First-principles data

Task: estimate the r²SCAN+rVV10 result for C$_{8}$H$_{12}$Cl$_{6}$N$_{6}$O$_{2}$Sn [P$\bar{1}$].
Answer: cell volume V (35 atoms) 423.1 Å³

Q: What does r2SCAN meta-GGA give for Rh$_{2}$FeSr$_{2}$ [C2/c]?
A: The cell volume (20 atoms) is 457.8 Å³.

Task: estimate the r2SCAN meta-GGA result for Ni$_{5}$Zr$_{3}$ [Cmcm].
Answer: volume of the conventional unit cell 472.0 Å³ and number of formula units Z 4

Task: estimate the HSE06 hybrid DFT result for Zn$_{5}$CdSe$_{3}$S$_{3}$ [Pmc2$_{1}$].
Answer: volume of the unit cell 536.2 Å³ and number of formula units Z 2

Q: What does MACE-MPA-0+D3(BJ) (machine-learned potential) give for Bi$_{4}$Ge$_{3}$O$_{12}$ [I4/mmm]?
A: The unit cell volume is 464.6 Å³ and the number of atoms in the cell is 38.

Q: What does r2SCAN meta-GGA give for Co2HfGa [Fm-3m]?
A: The unit-cell volume is 218.2 Å³, the number of formula units Z is 4 and the volume per atom is 13.64 Å³.

Task: estimate the PET-OMAD-S (machine-learned potential) result for PtRhMoW [Pmmm].
Answer: unit cell volume 58.53 Å³ and number of atoms in the cell 4

Task: estimate the r²SCAN+U result for Co$_{3}$LaSr$_{3}$O$_{9}$ [P$\bar{6}$m2].
Answer: unit-cell volume (16 atoms) 213.4 Å³ and volume per atom 13.34 Å³